Calculated properties

At the r²SCAN level, the potassium barium actinium fluoride K2BaAcF8 [#119] shows a volume of the unit cell of 457.4 Å³ and a number of formula units Z of 2.
At the PET-OMat-S (machine-learned potential) level, the scandium copper zinc silicide Sc3CuZn3Si2 [#189] shows a volume of the unit cell of 148.5 Å³ and a number of atoms in the cell of 9.
At the r²SCAN level, the lithium nickel rhodium chloride LiNiRhCl6 [#146] shows a volume of the unit cell (hexagonal axes, Z = 3) of 575.4 Å³ and a volume per atom of 21.31 Å³.
According to r²SCAN, NaBiCd2Se4 [P-3m1] has a volume of the unit cell (Z = 1) of 224.8 Å³.
At the DFT-LDA level, SnSi3 [R3m] shows a volume of the unit cell (hexagonal axes) of 274.0 Å³, a number of atoms in the cell of 12 and a volume per atom of 22.83 Å³.
At the r²SCAN level, CdPbSTe [#119] shows a volume of the unit cell of 444.9 Å³ and a number of formula units Z of 4.
At the r²SCAN level, B2 CuZn shows a volume of the unit cell (Z = 1) of 24.87 Å³.
According to r²SCAN, magnesium thioaluminate [#166] has a volume of the unit cell (hexagonal axes, 21 atoms) of 443.9 Å³ and a volume per atom of 21.14 Å³.
According to GGA-PBEsol, the palladium platinum germanide PdPtGe [#129] has a volume of the unit cell of 93.44 Å³, a number of atoms in the cell of 6 and a volume per atom of 15.57 Å³.
According to r2SCAN+rVV10, Ba6CdAu intermetallic [#139] has a volume of the unit cell (16 atoms) of 766.7 Å³.
According to r²SCAN, dimolybdenum phosphide [#59] has a volume of the unit cell of 89.22 Å³ and a number of atoms in the cell of 6.
At the PBE+D3(BJ) level, WMoS2Se2 [R3m] shows a volume of the unit cell (hexagonal axes) of 333.1 Å³, a number of formula units Z of 3 and a volume per atom of 18.51 Å³.
At the GGA-PBEsol level, Co2Ni2AgAl5 intermetallic [#10] shows a volume of the unit cell (10 atoms) of 123.6 Å³.
At the r²SCAN level, the sodium terbium tungsten oxide NaTbW2O8 [#1] shows a volume of the unit cell of 151.9 Å³ and a number of atoms in the cell of 12.
At the HSE level, Hf5Mn4Co [P4/mmm] (remark: doubtful: it relaxed to a cell whose proportions differ from the given one's by over 8%) shows a volume of the unit cell (10 atoms) of 175.6 Å³.
At the GGA-PBEsol level, Dy2Ni2Pb [P4/mbm] shows a volume of the unit cell of 194.8 Å³, a number of atoms in the cell of 10 and a volume per atom of 19.48 Å³.
At the GGA-PBEsol level, Ru2PtNi intermetallic [#8] shows a volume of the unit cell (Z = 2) of 104.8 Å³.
At the r²SCAN level, BaSr2Ca intermetallic [#216] shows a volume of the unit cell (16 atoms) of 872.8 Å³ and a volume per atom of 54.55 Å³.
According to revPBE+D3, cubic Laves phase Al2Ca has a volume of the unit cell of 485.0 Å³ and a number of atoms in the cell of 24.
At the DFT-LDA level, In2SSe2 [#12] shows a volume of the unit cell of 488.1 Å³ and a number of atoms in the cell of 20.
At the GGA-PBE level, the indium gallium oxide In5Ga3O12 [#1] shows a volume of the unit cell of 231.7 Å³, a number of formula units Z of 1 and a volume per atom of 11.59 Å³.
According to GGA-PBE, HgCuSeCl [#55] has a volume of the unit cell of 408.5 Å³ and a number of formula units Z of 4.
At the r2SCAN+rVV10 level, YVO8Se2 [#39] shows a volume of the unit cell of 602.4 Å³ and a number of atoms in the cell of 48.
According to r2SCAN+rVV10, Ru5Ni intermetallic [#187] has a volume of the unit cell of 77.93 Å³ and a number of atoms in the cell of 6.